First-principles data

## Sc<sub>4</sub>As<sub>3</sub>S (space group Cmmm, orthorhombic)
r2SCAN results
imaginary dielectric function ε<sub>2</sub> (interband only) at 0.5 eV: 2.3
imaginary dielectric function ε<sub>2</sub> (interband only) at 0.75 eV: 1.3
imaginary dielectric function ε<sub>2</sub> (interband only) at 1 eV: 3.0
imaginary dielectric function ε<sub>2</sub> (interband only) at 1.25 eV: 5.7
imaginary dielectric function ε<sub>2</sub> (interband only) at 1.5 eV: 7.3
imaginary dielectric function ε<sub>2</sub> (interband only) at 2 eV: 8.7

## CaTi<sub>2</sub>O<sub>5</sub> (space group Pmmn, orthorhombic)
PBEsol results
bulk modulus B: 69 GPa

## Pt<sub>3</sub>Ge (112) on a bcc W (110) substrate
r2SCAN+rVV10 results
work per unit area to separate the interface into two free surfaces: 4.98 J m⁻²
shortest film–substrate distance: 2.64 Å
work function of Pt<sub>3</sub>Ge minus that of W: 0.188 eV

## Ba<sub>2</sub>LaZrO<sub>6</sub> (space group C2/m, monoclinic)
PBEsol results
atomic volume: 16.4 Å³/atom

## SiO<sub>2</sub> (space group Ia-3d, cubic)
r2SCAN results
theoretical bandgap: 6.39 eV
experimental value: SiO2 (phase not stated): band gap 9.0 eV (300 K)

## Cs2MgCl4 (space group Pnma), (100) surface, ending in Cs over 2 Cl, Cl, Mg and Cs
r2SCAN+rVV10 results
vertical relaxation of surface cesium (negative towards the centre of the slab): 0.03 Å

## Y<sub>2</sub>VAsO<sub>8</sub> (space group I-4m2, tetragonal)
r2SCAN+D3(BJ)-ATM results
harmonic average of the effective mass of holes over crystal directions: 3.808 m_0

## PtAuZn2 (space group Pmmm)
r2SCAN results
optical dielectric constant (real part, 633 nm): -8.5
imaginary part of the dielectric constant at a wavelength of 633 nm: 8.6

## Mg<sub>3</sub>VN<sub>2</sub>Se<sub>2</sub> (space group P2<sub>1</sub>/c, monoclinic)
r2SCAN+rVV10 results
maximum atomic magnetic moment μ<sub>max</sub>: 0.53 Bohr magnetons
magnetisation μ<sub>0M</sub>: 0.00 T

## Y8IrGa2 (space group C2/m)
r2SCAN results
bulk modulus B: 58 GPa

## CsScMnCl6 (space group P312)
PET-OMat-S (machine-learned potential) results
heat of formation: -1.99 eV per atom

## SrPd<sub>4</sub>Zn<sub>8</sub> (space group I4/mmm, tetragonal)
r2SCAN results
Pd quadrupolar coupling constant C<sub>Q</sub> (absolute value): 126 MHz
highest nuclear quadrupole resonance frequency of palladium: 37.2 MHz